First-principles data

r²SCAN predicts that orthorhombic VCuGaAl [Pmmm, no. 47] has a K0 of 149 GPa. r2SCAN+rVV10 gives AlSb (111)A (F-43m) on top of WSe2 (0001) (P63/mmc), coincidence cell 2 a separation work of 0.316 J m-2, a shortest film–substrate distance of 3.50 angstrom and an interface dipole Δ of 0.132 eV. LDA predicts that rhombohedral SrBi2S4 [R-3m, no. 166] has a frequency of the lowest Γ-point optical mode (negative values denote imaginary frequencies) of 36.85 cm-1. r2SCAN+rVV10 predicts that triclinic (C4N2S6F4)(AsF6)2 [P-1, no. 2] has an energy above hull (E_hull) of 122 meV/atom, an E_coh of 3.98 eV/atom and a D_calc of 2.91 g/cc.